{"compound": "C3Si7", "space_group": "Imm2", "method": "DFT-HSE06", "conventional cell volume [Å³]": 283.7, "number of formula units Z": 2, "volume per atom [Å³]": 14.18}
{"compound": "AgInCdSiSe4", "space_group": "I-4", "method": "DFT-PBEsol", "cell volume [Å³]": 448.4, "number of atoms in the cell": 16}
{"compound": "NbSiO4", "space_group": "I41/amd, tetragonal", "method": "DFT-HSE06", "unit cell volume (Z = 4) [Å³]": 254.4}
{"compound": "LiBeScN2", "space_group": "P3m1, trigonal", "method": "DFT-r2SCAN", "unit-cell volume (5 atoms) [Å³]": 43.70}